Computed values

ordered Ga₀.₂₅Al₀.₇₅Sb in Cm, no. 8 by DFT-PBEsol → conventional cell volume 466.3 Å³, number of atoms in the cell 16
CuAg₂Co₂ in I4mm, no. 107 by DFT-PBEsol → conventional cell volume 131.7 Å³, number of atoms in the cell 10, volume per atom 13.17 Å³
rutile TiO2 in P42/mnm by DFT-r2SCAN → conventional cell volume (6 atoms) 62.42 Å³, volume per atom 10.40 Å³
Zn₂La₅O₂ in Ima2, no. 46 by r2SCAN+rVV10 → conventional cell volume (36 atoms) 935.3 Å³
rhombohedral boron carbide by BLYP → conventional cell volume (hexagonal axes, Z = 9) 339.8 Å³, volume per atom 7.550 Å³
TlAg₂CsSe₂ in P-3m1, no. 164 by DFT-PBEsol → conventional cell volume 166.9 Å³, number of atoms in the cell 6
AlIn₄As₃Sb₂ in R3m, no. 160 by DFT-PBEsol → conventional cell volume (hexagonal axes) 887.1 Å³, number of atoms in the cell 30, volume per atom 29.57 Å³
CuAlCl₄ (copper(I) tetrachloroaluminate) in P-42c, no. 112 by r2SCAN+rVV10 → conventional cell volume (Z = 2) 280.4 Å³